Q: What does r2SCAN+U give for La3TiO6 (Cmc21)?
A: The hole effective mass along [001] is 15 m_0, the m$_h$* (∥ a) is 26 m_0 and the m*$_h$,b is 38 m_0.

Q: What does DFT-r2SCAN give for Rh$_2$TiSb (I4/mmm)?
A: The calculated electronic band gap E$_g$ with SOC included is 0.00 eV.

Task: estimate the HSE06 with spin–orbit coupling result for holes in InPO4 (Pnma).
Answer: Seebeck coefficient (1e+18 cm⁻³ doping, 300 K) 684 μV/K, Seebeck coefficient (1e+19 cm⁻³ doping, 300 K) 485 μV/K, Seebeck coefficient (1e+20 cm⁻³ doping, 300 K) 288 μV/K and Seebeck coefficient (1e+21 cm⁻³ doping, 300 K) 114 μV/K

Task: estimate the HSE06 with spin–orbit coupling result for holes in ZnO (P3m1).
Answer: Seebeck coefficient (1e+18 cm⁻³ doping, 300 K) 648 μV/K, Seebeck coefficient (1e+19 cm⁻³ doping, 300 K) 451 μV/K, Seebeck coefficient (1e+20 cm⁻³ doping, 300 K) 259 μV/K and Seebeck coefficient (1e+21 cm⁻³ doping, 300 K) 98 μV/K

Q: What does PBEsol on HSE06 bands with spin–orbit coupling give for AlBN$_2$ (P$\bar{4}$m2) (+2.25% shear strain between [100] and [001])?
A: The electron mobility averaged over all directions at room temperature is 635.5 cm² V⁻¹ s⁻¹ and the one-third of the trace of the hole mobility tensor at room temperature is 86.66 cm² V⁻¹ s⁻¹.

Q: What does DFT-r2SCAN give for NaEr(SO$_4$)$_2$ (P2$_1$/m)?
A: The electron polaron coupling constant α is 7.92, the hole Fröhlich parameter α$_h$ is 11.7 and the effective longitudinal optical phonon frequency is 50 meV.

Q: What does r2SCAN+rVV10 shifted to the HSE06 gap give for SrPdBr4 (I-4m2)?
A: The n$_{⊥c}$ (λ = 589 nm) is 2.18 and the real part of the refractive index for E ∥ c at 589 nm is 1.78.

Q: What does DFT-r2SCAN give for W$_2$MoGeSi$_5$ (Cmmm)?
A: The calculated energy gap is 0.00 eV.

Q: What does DFT-r2SCAN give for YMnPd6 (P4/mmm)?
A: The ρλ figure of merit along the worst transport axis is 18.8 ×10⁻¹⁶ Ω m².

Q: What does DFT-r2SCAN give for Tb$_3$WO$_6$(BO$_3$) (P6$_3$)?
A: The EFG V$_{zz}$ (W) is -26.4 ×10²¹ V/m², the W-site field-gradient asymmetry parameter is 0.00, the EFG V$_{zz}$ (B) is 2.75 ×10²¹ V/m², the B-site field-gradient asymmetry parameter is 0.00, the absolute value of eQV_zz/h at the boron nucleus is 2.70 MHz and the maximum boron nuclear quadrupole resonance (NQR) frequency is 1.35 MHz.

Q: What does DFT-HSE06 give for ZnMnO(PO$_4$) (C2/c)?
A: The high-frequency relative permittivity is 3.57, the index of refraction is 1.89, the optical anisotropy Δn is 0.200, the sub-bandgap reflectance is 0.095 and the electronic polarizability α$_e$ is 9.94 Å³ per formula unit.

Q: What does PBEsol+U give for LaAgOS (Cmme)?
A: The calculated energy gap is 1.65 eV.

Q: What does DFT-r2SCAN give for Th$_3$Cd$_2$C (Cmmm)?
A: The bulk modulus K is 70 GPa.

Task: estimate the DFT-r2SCAN result for Hf$_2$ZrPt (P4/mmm) (remark: metallic, and in good metals electrons carry most of the heat).
Answer: bulk/shear modulus ratio 2.23, longitudinal sound velocity 3.99 km/s, transverse sound velocity 2.12 km/s, average sound speed v$_{avg}$ 2.36 km/s, θ$_D$ 259 K and minimum lattice thermal conductivity 0.62 W/mK

Q: What does r2SCAN+U give for Fe$_3$BO$_6$ (Pnma)?
A: The m$_h$* (∥ a) is 1.1 m_0, the m*$_h$,b is 1.8 m_0 and the hole effective mass along [001] is 2.2 m_0.

Task: estimate the r2SCAN+rVV10 result for C$_6$H$_6$O$_7$ (P2$_1$2$_1$2$_1$) (at 0.5 GPa) (remark: doubtful).
Answer: m$_h$* (harmonic average over directions) 7.312 m_0